{"compound": "PbF2(111) (fluorite structure)/CuAu(101) interface", "method": "r2SCAN+rVV10 with HSE06 band edges", "n-type SBH [eV]": 2.51}
{"compound": "Yb/AlSb(110) contact", "method": "r2SCAN with HSE06 band edges", "remark": "this method failed a lab check: a barrier's change between two contacts on one III–V crystal; this method failed a lab check: a barrier's change between two nitrides or other such compounds on Si or Ge", "n-type SBH [eV]": 0.487, "p-type SBH [eV]": 1.08}
{"compound": "cubic ScPt(110) deposited on cubic Rb2Se(110)", "method": "r2SCAN+rVV10 with HSE06 band edges", "remark": "this method failed a lab check: a barrier's change between two metals on one substrate", "n-type SBH [eV]": 0.25, "p-type SBH [eV]": 2.38}
{"compound": "NbPt2/6H-SiC(000-1) contact", "method": "r2SCAN with HSE06 band edges", "remark": "this method failed its lab check", "n-type SBH [eV]": 0.86, "p-type SBH [eV]": 2.05}